formula, space group, method, remark, result
Co4Ni8Cu, "C2/m, #12", r2SCAN+rVV10, -, total spin moment per formula unit 13.42 μB
YAl3N4, "Cm, #8", r2SCAN+rVV10, -, magnetic moment 0.00 μB per formula unit
CuCrF8, "P-1, #2", r2SCAN+U+rVV10, -, magnetic moment per formula unit 1.0 μB
FeCo3Cd4, "P4/mmm, #123", r2SCAN, another spin order may be lower, total spin moment 7.57 μB per formula unit
Lu2BeO4, "Fddd, #70", r2SCAN, -, total magnetic moment per formula unit 0.00 μB
DySCl, "P2_1/c, #14", r2SCAN+rVV10, 4f moments left out, magnetic moment 0.00 μB/formula unit
Na3MnThCl9, "C2/m, #12", r2SCAN+U+rVV10, the magnetic order is undecided, magnetic moment 5.00 μB per formula unit
YZnGe, "P6_3/mmc, #194", r2SCAN, -, net magnetic moment 0.00 μB/formula unit
L12 Pt3Zn, Pm-3m, r2SCAN, -, M_tot per f.u. 0.00 μB
CaAlSi4N7, "P6_3mc, #186", r2SCAN, -, net moment per formula unit 0.00 μB
CuS3O9, "Cc, #9", r2SCAN, -, magnetic moment 0.00 μB per formula unit
Heusler Ni2TiGa, -, MS2, -, total magnetic moment per formula unit 0.00 μB
K2PtTe, "Cmcm, #63", HSE06, -, total magnetic moment 0.00 μB/formula unit
RbTlBaCr2O8, "R3m, #160", r2SCAN+rVV10, -, net moment 0.00 μB/formula unit
Zr3AlC3, "P6_3/mmc, #194", PBEsol, -, net magnetic moment 0.00 μB per formula unit
La4MgMo2O12, "C2/m, #12", r2SCAN, -, total spin moment 0.00 μB/formula unit